DFT results

r2SCAN run on anticotunnite Mg₂Si finished: ΔE_hull = 89 meV per atom, atomisation energy per atom = 2.81 eV atom⁻¹, total density of states (TDOS) at EF = 0.12 per eV per atom, band value of the electronic specific heat coefficient = 0.87 mJ/(mol K²), ρ = 2.17 g/cc [experimental value: Mg2Si (fluorite, Fm-3m): density 1.94 g/cm³ (293 K)]
r2SCAN run on hexagonal AgScZn₆ [P6̄m2] finished: ΔE_hull = 98 meV per atom, atomisation energy per atom = 2.09 eV atom⁻¹, total density of states (TDOS) at EF = 0.23 per eV per atom, band value of the electronic specific heat coefficient = 4.32 mJ/(mol K²), ρ = 7.23 g/cc
r2SCAN run on orthorhombic CuNi₃ [Imm2] finished: ΔE_hull = 59 meV per atom, atomisation energy per atom = 4.40 eV atom⁻¹, total density of states (TDOS) at EF = 0.81 per eV per atom, band value of the electronic specific heat coefficient = 7.60 mJ/(mol K²), ρ = 9.27 g/cc
r2SCAN run on rhombohedral IrRh₂Y₄ [R3̄m] finished: ΔE_hull = 44 meV per atom, atomisation energy per atom = 5.72 eV atom⁻¹, total density of states (TDOS) at EF = 0.50 per eV per atom, band value of the electronic specific heat coefficient = 8.26 mJ/(mol K²), ρ = 7.93 g/cc, spin-orbit-corrected formation energy per atom = -0.779 eV atom⁻¹
r²SCAN+rVV10 run on Sn2GeSe3 [Immm] finished: ΔE_hull = 67 meV per atom, atomisation energy per atom = 3.52 eV atom⁻¹, total density of states (TDOS) at EF = 0.017 per eV per atom, band value of the electronic specific heat coefficient = 0.24 mJ/(mol K²), ρ = 6.02 g/cc, spin-orbit-corrected formation energy per atom = -0.325 eV atom⁻¹
r²SCAN+rVV10 run on TlBeMnTe3 [Cmcm] finished: ΔE_hull = 54 meV per atom, atomisation energy per atom = 3.26 eV atom⁻¹, total density of states (TDOS) at EF = 0.35 per eV per atom, band value of the electronic specific heat coefficient = 5.04 mJ/(mol K²), ρ = 6.74 g/cc, spin-orbit-corrected formation energy per atom = -0.366 eV atom⁻¹
r2SCAN run on orthorhombic Al₈Mg₃Sr₃ [Immm] finished: ΔE_hull = 12 meV per atom, atomisation energy per atom = 3.02 eV atom⁻¹, total density of states (TDOS) at EF = 0.28 per eV per atom, band value of the electronic specific heat coefficient = 9.1 mJ/(mol K²), ρ = 2.78 g/cc
r2SCAN run on orthorhombic BaSi₂Y [Cmcm] finished: ΔE_hull = 42 meV per atom, atomisation energy per atom = 4.55 eV atom⁻¹, total density of states (TDOS) at EF = 0.14 per eV per atom, band value of the electronic specific heat coefficient = 1.32 mJ/(mol K²), ρ = 4.32 g/cc
r2SCAN run on tetragonal Ba₂Ga₅Zn₃ [P4̄m2] finished: ΔE_hull = 34 meV per atom, atomisation energy per atom = 2.67 eV atom⁻¹, total density of states (TDOS) at EF = 0.40 per eV per atom, band value of the electronic specific heat coefficient = 9.4 mJ/(mol K²), ρ = 6.18 g/cc
r2SCAN run on VFePt6 [P4/mmm] finished: ΔE_hull = 0.0 meV per atom, atomisation energy per atom = 5.85 eV atom⁻¹, total density of states (TDOS) at EF = 0.71 per eV per atom, band value of the electronic specific heat coefficient = 13.36 mJ/(mol K²), ρ = 18 g/cc, spin-orbit-corrected formation energy per atom = -0.404 eV atom⁻¹
r2SCAN run on rhombohedral CInNb₂ [R3m] finished: ΔE_hull = 0.0 meV per atom, atomisation energy per atom = 6.24 eV atom⁻¹, total density of states (TDOS) at EF = 0.45 per eV per atom, band value of the electronic specific heat coefficient = 4.24 mJ/(mol K²), ρ = 8.23 g/cc [experimental value: CInNb2 (P63/mmc): Sommerfeld coefficient 12.6 mJ/(mol K²) (polycrystal, low-temperature heat capacity), density 8.3 g/cm³]
r2SCAN run on trigonal Pt₂SrZn₂Zr [P3̄m1] finished: ΔE_hull = 47 meV per atom, atomisation energy per atom = 4.43 eV atom⁻¹, total density of states (TDOS) at EF = 0.64 per eV per atom, band value of the electronic specific heat coefficient = 9.00 mJ/(mol K²), ρ = 9.35 g/cc, spin-orbit-corrected formation energy per atom = -0.788 eV atom⁻¹
r2SCAN run on monoclinic Mg₅Pt₆Y [P2/m] finished: ΔE_hull = 47 meV per atom, atomisation energy per atom = 4.83 eV atom⁻¹, total density of states (TDOS) at EF = 0.24 per eV per atom, band value of the electronic specific heat coefficient = 6.8 mJ/(mol K²), ρ = 11.59 g/cc, spin-orbit-corrected formation energy per atom = -0.899 eV atom⁻¹
r²SCAN+U run on rhombohedral Co₃Na₄NiO₈ [R3̄m] finished: ΔE_hull = 10 meV per atom, total density of states (TDOS) at EF = 0.20 per eV per atom, band value of the electronic specific heat coefficient = 7.4 mJ/(mol K²), ρ = 5.01 g/cc
r2SCAN run on tetragonal GaIn₅Mg₈ [I4̄] finished: ΔE_hull = 103 meV per atom, atomisation energy per atom = 2.08 eV atom⁻¹, total density of states (TDOS) at EF = 0.43 per eV per atom, band value of the electronic specific heat coefficient = 14.3 mJ/(mol K²), ρ = 4.26 g/cc
r2SCAN run on orthorhombic Al₂Pd₃Pt₃ [Pmmm] finished: ΔE_hull = 38 meV per atom, atomisation energy per atom = 5.23 eV atom⁻¹, total density of states (TDOS) at EF = 0.81 per eV per atom, band value of the electronic specific heat coefficient = 15.28 mJ/(mol K²), ρ = 13.62 g/cc, spin-orbit-corrected formation energy per atom = -0.651 eV atom⁻¹
r2SCAN run on orthorhombic AgAu₂Pt [Cmmm] finished: ΔE_hull = 5 meV per atom, atomisation energy per atom = 3.90 eV atom⁻¹, total density of states (TDOS) at EF = 0.31 per eV per atom, band value of the electronic specific heat coefficient = 2.88 mJ/(mol K²), ρ = 17.25 g/cc, spin-orbit-corrected formation energy per atom = -0.044 eV atom⁻¹
r2SCAN run on tetragonal AgAlAu₁₄ [P4/mmm] finished: ΔE_hull = 16 meV per atom, atomisation energy per atom = 3.46 eV atom⁻¹, total density of states (TDOS) at EF = 0.32 per eV per atom, band value of the electronic specific heat coefficient = 12.0 mJ/(mol K²), ρ = 17.33 g/cc, spin-orbit-corrected formation energy per atom = -0.068 eV atom⁻¹
r2SCAN run on Mo2Ir5Pd [Amm2] finished: ΔE_hull = 70 meV per atom, atomisation energy per atom = 6.62 eV atom⁻¹, total density of states (TDOS) at EF = 0.65 per eV per atom, band value of the electronic specific heat coefficient = 12.32 mJ/(mol K²), ρ = 18.09 g/cc, spin-orbit-corrected formation energy per atom = -0.250 eV atom⁻¹
r²SCAN+rVV10 run on monoclinic BiCa₃P [P2/m] finished: ΔE_hull = 64 meV per atom, atomisation energy per atom = 3.71 eV atom⁻¹, total density of states (TDOS) at EF = 0.014 per eV per atom, band value of the electronic specific heat coefficient = 0.15 mJ/(mol K²), ρ = 3.95 g/cc, spin-orbit-corrected formation energy per atom = -1.146 eV atom⁻¹
r²SCAN+U run on K3NiNp2O9 [P-3m1] finished: ΔE_hull = 66 meV per atom, total density of states (TDOS) at EF = 0.74 per eV per atom, band value of the electronic specific heat coefficient = 26.4 mJ/(mol K²), ρ = 6.27 g/cc, spin-orbit-corrected formation energy per atom = -2.551 eV atom⁻¹
r2SCAN run on tetragonal Ga₆SnZn [P4/mmm] finished: ΔE_hull = 171 meV per atom, atomisation energy per atom = 2.55 eV atom⁻¹, total density of states (TDOS) at EF = 0.42 per eV per atom, band value of the electronic specific heat coefficient = 7.84 mJ/(mol K²), ρ = 6.66 g/cc, spin-orbit-corrected formation energy per atom = 0.173 eV atom⁻¹
r2SCAN run on Eu3CrO6 [Cmc21] finished: ΔE_hull = 17 meV per atom, atomisation energy per atom = 5.70 eV atom⁻¹, total density of states (TDOS) at EF = 0.98 per eV per atom, band value of the electronic specific heat coefficient = 23.1 mJ/(mol K²), ρ = 6.83 g/cc
r2SCAN run on trigonal As₂TiZr [P3̄m1] finished: ΔE_hull = 14 meV per atom, atomisation energy per atom = 5.21 eV atom⁻¹, total density of states (TDOS) at EF = 0.41 per eV per atom, band value of the electronic specific heat coefficient = 3.88 mJ/(mol K²), ρ = 6.35 g/cc
r2SCAN run on tetragonal BaCuMg [I4/mmm] finished: ΔE_hull = 84 meV per atom, atomisation energy per atom = 2.55 eV atom⁻¹, total density of states (TDOS) at EF = 0.81 per eV per atom, band value of the electronic specific heat coefficient = 5.70 mJ/(mol K²), ρ = 3.98 g/cc
r2SCAN run on La3CuAl [C2/m] finished: ΔE_hull = 34 meV per atom, atomisation energy per atom = 4.08 eV atom⁻¹, total density of states (TDOS) at EF = 0.85 per eV per atom, band value of the electronic specific heat coefficient = 10.00 mJ/(mol K²), ρ = 5.98 g/cc
r2SCAN run on Ce2Pd2Cd [P4/mbm] finished: ΔE_hull = 0.0 meV per atom, atomisation energy per atom = 4.17 eV atom⁻¹, total density of states (TDOS) at EF = 0.86 per eV per atom, band value of the electronic specific heat coefficient = 10.10 mJ/(mol K²), ρ = 8.44 g/cc
r2SCAN run on Y2ScIrGa3Ge2 [Amm2] finished: ΔE_hull = 3 meV per atom, atomisation energy per atom = 4.84 eV atom⁻¹, total density of states (TDOS) at EF = 0.24 per eV per atom, band value of the electronic specific heat coefficient = 5.04 mJ/(mol K²), ρ = 7.53 g/cc, spin-orbit-corrected formation energy per atom = -0.879 eV atom⁻¹
r2SCAN run on monoclinic Au₆MgSc [C2/m] finished: ΔE_hull = 25 meV per atom, atomisation energy per atom = 3.81 eV atom⁻¹, total density of states (TDOS) at EF = 0.38 per eV per atom, band value of the electronic specific heat coefficient = 7.12 mJ/(mol K²), ρ = 14.73 g/cc, spin-orbit-corrected formation energy per atom = -0.538 eV atom⁻¹
r2SCAN run on hexagonal Co₃Nb₂Zn [P6₃/mmc] finished: ΔE_hull = 68 meV per atom, atomisation energy per atom = 4.85 eV atom⁻¹, total density of states (TDOS) at EF = 0.90 per eV per atom, band value of the electronic specific heat coefficient = 12.66 mJ/(mol K²), ρ = 8.73 g/cc
r2SCAN run on hexagonal MgYZn₄ [P6/mmm] finished: ΔE_hull = 0.0 meV per atom, atomisation energy per atom = 2.28 eV atom⁻¹, total density of states (TDOS) at EF = 0.48 per eV per atom, band value of the electronic specific heat coefficient = 6.78 mJ/(mol K²), ρ = 5.70 g/cc
r2SCAN run on orthorhombic Au₂Ga₃Hf₂IrZr [Amm2] finished: ΔE_hull = 17 meV per atom, atomisation energy per atom = 5.26 eV atom⁻¹, total density of states (TDOS) at EF = 0.35 per eV per atom, band value of the electronic specific heat coefficient = 7.47 mJ/(mol K²), ρ = 12.86 g/cc, spin-orbit-corrected formation energy per atom = -0.748 eV atom⁻¹